Crystal	Symmetry	Method	Density of states at the Fermi level [per eV per atom]
CdSnSbAs	R3m, no. 160	r2SCAN+rVV10	0.018
CoSbTe	Pmn21, no. 31	r²SCAN	0.22